DFT results

Formula & Symmetry & Method & Result & experimental value \\
\hline
InPd4Sb12 & Im-3, #204 & r2SCAN+rVV10 & plasma frequency 3.66 eV; rms Fermi velocity 4.70 ×10⁵ m/s; resistivity times mean free path 18.5 ×10⁻¹⁶ Ω m² & - \\
Bi2S3 & P-421c, #114 & r2SCAN & density 5.683 g/cm³; mean distance to the nearest neighbour 2.637 Å; lattice constant a 9.352 Å; lattice constant c 6.871 Å; mean distance from the S site to its first shell of neighbours 2.726 Å & Bi2S3 (bismuthinite, stibnite type, Pnma): density 6.8081 g/cm³ (299 K, X-ray diffraction) \\